Formula, Space group, Method, Result
La2RuAlO6, R-3, PBEsol, "cell volume V (hexagonal axes, Z = 3) 344.1 Å³"
CuAu2AgSn4, P2/m, PBE, cell volume V 181.1 Å³; number of formula units Z 1
Ce2ONTe, I-4m2, r2SCAN, cell volume V (10 atoms) 208.7 Å³; volume per atom 20.87 Å³
SrPd2AsBi, I4mm, r2SCAN, cell volume V (Z = 2) 230.4 Å³; volume per atom 23.04 Å³
Hg2SSe, Cm, PET-OMat-S (machine-learned potential), cell volume V 462.4 Å³; number of formula units Z 4
YCd2, P6/mmm, PBEsol, cell volume V (Z = 1) 70.03 Å³
ilmenite-type CuVO3, R-3, BLYP, "cell volume V (hexagonal axes, Z = 6) 321.3 Å³"
Nb5Te4, I4/m, PBEsol, cell volume V (18 atoms) 380.5 Å³
AgScSe2, R-3m, HSE06, "cell volume V (hexagonal axes, Z = 3) 320.3 Å³"
Mo2C8O2NCl4, Amm2, r²SCAN+rVV10, cell volume V (68 atoms) 956.1 Å³
BaZrNbSe5, P-1, r2SCAN, cell volume V 1745 Å³; number of formula units Z 8
zinc-blende ZnSe, F-43m, LDA, cell volume V 171.5 Å³; number of atoms in the cell 8
ordered GeS0.5Se0.5, I41/amd, optB88-vdW, cell volume V 357.2 Å³; number of atoms in the cell 16; volume per atom 22.33 Å³
Ir3OsSb3Te2S3, P21, r²SCAN+rVV10, cell volume V 468.2 Å³; number of formula units Z 2; volume per atom 19.51 Å³
ScCrSi, Pnma, r2SCAN, cell volume V 204.2 Å³; number of atoms in the cell 12
CdSnAsP, P1, PBEsol, cell volume V (Z = 4) 423.7 Å³